GeH$_{2}$Se in Cm | r2SCAN+rVV10 | unit cell volume 168.2 Å³ | number of formula units Z 2 | volume per atom 21.03 Å³
CuPt in P4mm | PET-OMat-S (machine-learned potential) | unit cell volume 82.58 Å³ | number of formula units Z 3
NiP$_{2}$ in I4/mmm | r2SCAN meta-GGA | unit cell volume (24 atoms) 445.4 Å³
CaPb$_{2}$Se$_{3}$SrTe in Pm | DFT-LDA | unit cell volume (8 atoms) 231.5 Å³
TiV2Si6 in C222 | PW91 | unit cell volume 240.1 Å³ | number of atoms in the cell 18
CuAu-ordered AsGa$_{2}$P | PET-OMAD-S (machine-learned potential) | unit cell volume 85.48 Å³ | number of formula units Z 1
GdH$_{4}$Rh$_{5}$ in Cccm | r2SCAN meta-GGA | unit cell volume 449.2 Å³ | number of formula units Z 4
AuInSb$_{2}$ in P4/mmm | N12 | unit cell volume 96.00 Å³ | number of formula units Z 1
ClCo$_{9}$ in P4/nmm | GGA-PBE | unit cell volume (Z = 2) 261.6 Å³ | volume per atom 13.08 Å³
SbSeCl in P63mc | rev-vdW-DF2 | unit cell volume 169.7 Å³ | number of formula units Z 2
MgSc$_{5}$Zn$_{4}$ in P4/mmm | r2SCAN meta-GGA | unit cell volume 194.6 Å³ | number of atoms in the cell 10 | volume per atom 19.46 Å³
Mg$_{3}$O$_{5}$Zn$_{2}$ in C2/m | r2SCAN meta-GGA | unit cell volume 189.4 Å³ | number of formula units Z 2
S$_{3}$Sn in P2$_{1}$/m | r2SCAN+rVV10 | unit cell volume (Z = 4) 400.3 Å³
I$_{3}$P in P6$_{3}$ | rev-vdW-DF2 | unit cell volume (8 atoms) 308.2 Å³
Co3O4 in Fd-3m | HSE06+D3 (remark: D3 may have made this false) | unit cell volume (Z = 8) 513.5 Å³
α-cristobalite GeO$_{2}$ | GGA-PBEsol | unit cell volume 178.5 Å³ | number of atoms in the cell 12